DFT results

WC gives tetragonal Au-Cu-In compound AuCuIn4 [I422, tetragonal] a volume of the conventional unit cell of 248.6 Å³ and a number of atoms in the cell of 12.
PET-OMat-S (machine-learned potential) gives tetragonal Hf-Fe-Ni compound Hf3FeNi2 [P4/mmm, tetragonal] a cell volume (6 atoms) of 94.83 Å³ and a volume per atom of 15.80 Å³.
r2SCAN gives orthorhombic Ag-Cd-Al compound Ag4Cd2Al3 [Amm2, orthorhombic] a cell volume V (18 atoms) of 316.4 Å³.
r2SCAN gives monoclinic rhodium silicide Rh5Si4 [P2_1/m, monoclinic] a unit-cell volume (Z = 2) of 246.4 Å³.
r2SCAN+rVV10 predicts that monoclinic Sn6As2TeS3 [C2/m, monoclinic] has a unit-cell volume of 603.1 Å³, a number of formula units Z of 2 and a volume per atom of 25.13 Å³.
r2SCAN+rVV10 gives hexagonal TlTaWMoSe6 [P-6, hexagonal] a unit cell volume (Z = 1) of 247.8 Å³.
PBEsol predicts that rhombohedral copper lithium iodide Cu4LiI5 [R-3m, rhombohedral] has a unit cell volume (hexagonal axes, 30 atoms) of 677.0 Å³.
PBEsol gives monoclinic aluminum indium gallium nitride Al4InGa3N8 [Cm, monoclinic] (remark: doubtful: it relaxed to a cell whose proportions differ from the given one's by over 8%) a volume of the unit cell of 364.5 Å³ and a number of formula units Z of 2.
r2SCAN+SOC predicts that orthorhombic Ta-Mo-Zn-Pt compound TaMoZnPt [Pmmm, orthorhombic] has a conventional cell volume (Z = 1) of 61.61 Å³.
r2SCAN+rVV10 predicts that rhombohedral Bi4Se2S [R-3m, rhombohedral] has a cell volume (hexagonal axes) of 628.3 Å³, a number of formula units Z of 3 and a volume per atom of 29.92 Å³.
r2SCAN+rVV10 gives cubic scandium thallium boride Sc3TlB [Pm-3m, cubic] a volume of the unit cell (Z = 1) of 101.2 Å³ and a volume per atom of 20.24 Å³.
r2SCAN gives cubic Ni-Au compound NiAu7 [Fm-3m, cubic] a volume of the conventional unit cell (32 atoms) of 535.0 Å³.
MACE-MPA-0 (machine-learned potential) gives orthorhombic Rh-Co-Ni compound RhCo3Ni [Imm2, orthorhombic] a conventional cell volume of 118.1 Å³ and a number of atoms in the cell of 10.
PET-OMat-S (machine-learned potential) gives YCuSTe [R-3m] a conventional cell volume (hexagonal axes, Z = 6) of 570.6 Å³.
HSE06 predicts that La4SbP2Se [P2/m] has a unit cell volume (8 atoms) of 235.5 Å³.
SevenNet-0+D3(BJ) (machine-learned potential) gives monoclinic AsOF [P2_1/c, monoclinic] a conventional cell volume (12 atoms) of 189.6 Å³.
r2SCAN+rVV10 predicts that monoclinic francium thallium iodide FrTl5I6 [C2/m, monoclinic] has a unit-cell volume of 1070 Å³, a number of atoms in the cell of 24 and a volume per atom of 44.57 Å³.
PBEsol gives orthorhombic SnCdSSe [Pmmn, orthorhombic] a unit cell volume (8 atoms) of 184.0 Å³.
r2SCAN gives stillwellite-type BaBAsO5 a volume of the conventional unit cell of 330.7 Å³, a number of atoms in the cell of 24 and a volume per atom of 13.78 Å³.
MACE-MPA-0 (machine-learned potential) gives HfTiMoNi [F-43m] a unit cell volume (16 atoms) of 254.1 Å³ and a volume per atom of 15.88 Å³.
r2SCAN predicts that hexagonal Y-Ni-Zn-Al compound Y3NiZn2Al3 [P-62m, hexagonal] has a unit cell volume of 175.5 Å³ and a number of formula units Z of 1.
SevenNet-0 (machine-learned potential) gives orthorhombic lanthanum cobalt antimonide La4CoSb2 [Cmmm, orthorhombic] (remark: doubtful: it relaxed to a cell whose proportions differ from the given one's by over 8%) a unit cell volume (Z = 2) of 420.4 Å³.
PBEsol gives CaAgP [P-62m] a unit cell volume (Z = 3) of 172.1 Å³.
HISS gives rhombohedral platinum nickel silicide Pt2NiSi3 [R3m, rhombohedral] a unit cell volume (hexagonal axes) of 270.4 Å³, a number of formula units Z of 3 and a volume per atom of 15.02 Å³.
HSE06 predicts that La5LuSi12N22 [P4nc] has a unit-cell volume of 989.6 Å³, a number of formula units Z of 2 and a volume per atom of 12.37 Å³.
r2SCAN gives monoclinic silver titanium telluride Ag2TiTe3 [C2/m, monoclinic] a volume of the unit cell of 646.8 Å³ and a number of formula units Z of 4.
PBEsol predicts that tetragonal lanthanum manganese silicide LaMnSi3 [I4mm, tetragonal] has a conventional cell volume (10 atoms) of 170.3 Å³.
r2SCAN+rVV10 predicts that orthorhombic molybdenum tungsten oxide MoW2O9 [Cmmm, orthorhombic] has a cell volume V of 356.3 Å³ and a number of atoms in the cell of 24.
r2SCAN gives hexagonal Ti-Zn-Ga compound Ti5ZnGa3 [P6_3/mcm, hexagonal] a volume of the conventional unit cell of 284.0 Å³, a number of formula units Z of 2 and a volume per atom of 15.78 Å³.
HSE06 gives cubic K8SiTe3F6 [Pm-3m, cubic] a unit cell volume (Z = 1) of 547.2 Å³ and a volume per atom of 30.40 Å³.
PBE gives C15 YbAl2 a unit cell volume (Z = 8) of 487.2 Å³.
r2SCAN predicts that spinel ZnFe2O4 has a conventional cell volume of 597.5 Å³, a number of atoms in the cell of 56 and a volume per atom of 10.67 Å³.